First-principles data

NaIn5Te8 in I-4m2, (112) face by r2SCAN+rVV10 -> surface energy 0.3 J/m2